Tb4Mg3Co2 (P2/m) by DFT (r2SCAN) → DOS(EF) 0.68 per eV per atom
KAg5F6 (C2/m) by DFT (r2SCAN) → conduction-band effective mass 0.55 mₑ
BaO3 (Aea2, orthorhombic), (010)-oriented surface by DFT (r2SCAN) → E_vac − E_VBM 4.7 eV
bismuth(III) telluride, two-dimensional structure by r²SCAN+D3(BJ) → E_vac − E_VBM 5.5 eV
ScNi2Ag (P4/mmm, tetragonal) by hybrid DFT (HSE06) → elastic constant C33 188.9 GPa, elastic constant C44 75.62 GPa, isotropic Poisson ratio (VRH) 0.313
ordered Hf2Zr0.5Ti0.5N (Cmmm, orthorhombic), superlattice, 2/2 stacking by DFT (r2SCAN) → E_form -1.0 eV/atom
NaNd2IrO6 (P21/c) by DFT (r2SCAN) → DOS effective mass md* of the conduction band 7.2 mₑ, Nc at room temperature 4.8e+20 per cm³, energy separation to the next conduction band of the same spin 0.00 eV, hole effective mass mh* 10 mₑ, hole DOS mass mdh 7.8 mₑ, 300 K effective density of valence-band states NV 5.4e+20 per cm³
Sr2PdAg (Fm-3m, cubic), (110)-oriented surface, t_film = 10.6 Å by DFT (PBEsol) → electronic DOS in a window of about ±0.2 eV centered on the Fermi energy 0.491 states/eV per atom
K2PtH4 (P42/mnm, tetragonal), CB electrons by HSE06 + spin-orbit coupling → max. power factor/τ (T = 300 K) 19 ×10¹⁰ W/(m K² s), max. power factor/τ (T = 600 K) 36 ×10¹⁰ W/(m K² s), max. power factor/τ (T = 900 K) 49 ×10¹⁰ W/(m K² s)
rutile stannic oxide, Zn-Ga pair (ZnSn–GaSn) by DFT (r2SCAN) (remark: the host may rearrange around Ga_Sn–Zn_Sn(-1)) → (2-/-) defect level above the top of the valence band 0.56 eV
4H-SiC (P63mc) by RS-DDH → theoretical direct gap Eg,dir 4.471 eV [measured: SiC (cubic, F-43m): smallest direct gap = 6.0 eV (300 K)]
R3m GeTe(11-20) on P-3m1 Nd2O3(01-11) by r²SCAN+rVV10 → ideal work of separation (W_sep) 0.756 J m⁻², d_min (film–substrate) 1.85 Å, potential step due to the interface dipole 1.10 eV
BaFeZnAs2 (P4/nmm) by DFT (r2SCAN) → magnetic moment 0.0 Bohr magnetons per atom
CaNiOs2O8 (Cmmm, orthorhombic) by hybrid DFT (HSE06) → theoretical smallest direct gap 1.03 eV
Sr2Ni3PdAs4 (P-4m2) by DFT (r2SCAN) → R at λ = 450 nm 26 %, R at λ = 550 nm 46 %, R at λ = 633 nm 59 %, R at λ = 650 nm 60 %
Ni3VTe2S2 (Cmm2, orthorhombic) by DFT (r2SCAN) → main component Vzz of the EFG tensor at V 0.60 ×10²¹ V/m², asymmetry parameter η of the V EFG tensor 0.29, unsigned quadrupole coupling constant (QCC) of V 0.749 MHz, highest nuclear quadrupole resonance frequency of vanadium 0.159 MHz, main component Vzz of the EFG tensor at Te -19.7 ×10²¹ V/m², asymmetry parameter η of the Te EFG tensor 0.56
NiPd3Si8 (Pm-3m, cubic) by PET-OMAD-S (machine-learned potential) → transverse acoustic velocity vT in polycrystalline form 1.675 km/s, θD^el 229.3 K
La6InGa2 (Immm, orthorhombic) by DFT (r2SCAN) → worst-axis ρ0λ 64.1 ×10⁻¹⁶ Ω m²
Sn3Se4Te2 (P3m1, trigonal), at p = 2 GPa by r²SCAN+D3(BJ) → lowest optical phonon frequency at Γ (imaginary shown as negative) 22.29 cm⁻¹
CaMgHgF6 (P42nm, tetragonal) by DFT (r2SCAN) → conduction-band effective mass parallel to the ab plane 0.71 mₑ, me* along c 0.72 mₑ
MAX-phase Ti2GaN by DFT (r2SCAN) → N 2p PDOS per atom integrated over occupied states 4.1, EF-referenced center of mass of the occupied N 2p partial DOS -5.66 eV
chalcopyrite-type ZnSnSb2(100)/B3 AlSb(100) heterointerface, lattice match 2 by r²SCAN+rVV10 with HSE06 band edges (remark: not checked against measurements) → VBO (ZnSnSb2 relative to AlSb) 0.56 eV, CBO (ZnSnSb2 relative to AlSb) -0.63 eV
PtBiSb (P213, cubic) by DFT (r2SCAN) → total DOS at the Fermi energy calculated with SOC 0.15 per eV per atom
C14H12CdN8S2 (C2/c) by r²SCAN+rVV10 → energy spacing of the two uppermost valence bands 0.00 eV